First-principles data

According to DFT-PBEsol, Li2MgIrSi (space group R3m) has a magnetic moment of 0.00 μB per atom.